PBEsol predicts that Cs$_{5}$AgO$_{2}$Te (P4/mmm) has a conventional cell volume (9 atoms) of 340.4 Å³.

PBEsol predicts that CaMgNi2H6 (Fm-3m) has a conventional cell volume (Z = 4) of 313.2 Å³.

PET-OMAD-S (machine-learned potential) gives Cs$_{2}$MgZnSTe$_{2}$ (Cm) a conventional cell volume (14 atoms) of 475.3 Å³ and a volume per atom of 33.95 Å³.

PBEsol gives MgHgZnCdS$_{4}$ (Pm) (remark: doubtful: it relaxed to a cell whose proportions differ from the given one's by over 8%) a conventional cell volume of 365.8 Å³, a number of formula units Z of 2 and a volume per atom of 22.86 Å³.